Within HSE06, monoclinic Cr2P3O11 [C2/c, no. 15] is found to have a maximum absolute site-projected moment within Cr spheres of 2.15 μB.

hexagonal AuYS2 [P6_3/mmc, no. 194] was studied in HSE06, where its theoretical minimum direct energy gap equals 3.09 eV.